compound & symmetry & functional & result \\
\hline
PuTiI$_{4}$ (plutonium titanium iodide) & C2/m & r2SCAN+U+rVV10 & energy above hull 53 meV/atom; states at Fermi level 0.41 per eV per atom; unenhanced Sommerfeld coefficient 5.76 mJ/(mol K²); density 5.87 g/cm³; formation energy with spin-orbit coupling -1.119 eV/atom \\
Pd2InGa & P21 & DFT-r2SCAN & energy above hull 29 meV/atom; cohesive energy 3.94 eV/atom; states at Fermi level 0.29 per eV per atom; unenhanced Sommerfeld coefficient 2.72 mJ/(mol K²); density 10.06 g/cm³ \\
V5MnRu2 & I4/mmm & DFT-r2SCAN & energy above hull 35 meV/atom; cohesive energy 5.20 eV/atom; states at Fermi level 0.57 per eV per atom; unenhanced Sommerfeld coefficient 10.72 mJ/(mol K²); density 8.20 g/cm³ \\
Ba$_{2}$Zn$_{5}$In$_{3}$ intermetallic & P$\bar{4}$m2 & DFT-r2SCAN & energy above hull 99 meV/atom; cohesive energy 2.18 eV/atom; states at Fermi level 0.47 per eV per atom; unenhanced Sommerfeld coefficient 11.0 mJ/(mol K²); density 6.35 g/cm³ \\
Ni$_{2}$CoTe$_{2}$ (nickel cobalt telluride) & Ibam & DFT-r2SCAN & energy above hull 145 meV/atom; cohesive energy 3.73 eV/atom; states at Fermi level 0.45 per eV per atom; unenhanced Sommerfeld coefficient 5.30 mJ/(mol K²); density 8.85 g/cm³; formation energy with spin-orbit coupling -0.006 eV/atom \\
CaAu$_{2}$Bi intermetallic & Fm$\bar{3}$m & DFT-r2SCAN & energy above hull 111 meV/atom; cohesive energy 3.31 eV/atom; states at Fermi level 0.50 per eV per atom; unenhanced Sommerfeld coefficient 4.76 mJ/(mol K²); density 11.57 g/cm³; formation energy with spin-orbit coupling -0.475 eV/atom \\
SrAu6Ga2 & C2/m & DFT-r2SCAN & energy above hull 63 meV/atom; cohesive energy 3.46 eV/atom; states at Fermi level 0.30 per eV per atom; unenhanced Sommerfeld coefficient 6.39 mJ/(mol K²); density 12.54 g/cm³; formation energy with spin-orbit coupling -0.350 eV/atom \\
La$_{2}$Ru$_{2}$GeSi & P4mm & DFT-r2SCAN & energy above hull 14 meV/atom; cohesive energy 5.63 eV/atom; states at Fermi level 0.78 per eV per atom; unenhanced Sommerfeld coefficient 11.04 mJ/(mol K²); density 7.34 g/cm³ \\
PdPtAu$_{6}$ intermetallic & P4/mmm & DFT-r2SCAN & energy above hull 23 meV/atom; cohesive energy 3.82 eV/atom; states at Fermi level 0.37 per eV per atom; unenhanced Sommerfeld coefficient 6.88 mJ/(mol K²); density 18.26 g/cm³; formation energy with spin-orbit coupling -0.031 eV/atom \\
Ba$_{3}$SrMg$_{3}$ intermetallic & Cmmm & DFT-r2SCAN & energy above hull 66 meV/atom; cohesive energy 1.87 eV/atom; states at Fermi level 0.76 per eV per atom; unenhanced Sommerfeld coefficient 12.46 mJ/(mol K²); density 2.96 g/cm³ \\
TiVCr intermetallic & Cmcm & DFT-r2SCAN & energy above hull 77 meV/atom; cohesive energy 4.21 eV/atom; states at Fermi level 1.07 per eV per atom; unenhanced Sommerfeld coefficient 7.59 mJ/(mol K²); density 5.85 g/cm³ \\
ZrRh$_{4}$In$_{3}$ intermetallic & I4/mmm & DFT-r2SCAN & energy above hull 0.0 meV/atom; cohesive energy 5.02 eV/atom; states at Fermi level 0.41 per eV per atom; unenhanced Sommerfeld coefficient 7.68 mJ/(mol K²); density 10.54 g/cm³ \\
HfNiAl$_{2}$ intermetallic & Cmcm & DFT-r2SCAN & energy above hull 19 meV/atom; cohesive energy 5.18 eV/atom; states at Fermi level 0.34 per eV per atom; unenhanced Sommerfeld coefficient 3.16 mJ/(mol K²); density 7.89 g/cm³; formation energy with spin-orbit coupling -0.629 eV/atom \\
PtCu3Zn4 & Pmma & DFT-r2SCAN & energy above hull 21 meV/atom; cohesive energy 3.14 eV/atom; states at Fermi level 0.28 per eV per atom; unenhanced Sommerfeld coefficient 5.28 mJ/(mol K²); density 10.35 g/cm³; formation energy with spin-orbit coupling -0.229 eV/atom \\
TiPd$_{4}$Zn$_{2}$In intermetallic & P4/mmm & DFT-r2SCAN & energy above hull 48 meV/atom; cohesive energy 3.86 eV/atom; states at Fermi level 0.51 per eV per atom; unenhanced Sommerfeld coefficient 9.52 mJ/(mol K²); density 9.80 g/cm³ \\
Ce$_{2}$Ru$_{3}$Ge$_{5}$ (cerium ruthenium germanide) & Ibam & DFT-r2SCAN & energy above hull 0.0 meV/atom; cohesive energy 5.30 eV/atom; states at Fermi level 0.60 per eV per atom; unenhanced Sommerfeld coefficient 14.2 mJ/(mol K²); density 8.64 g/cm³ \\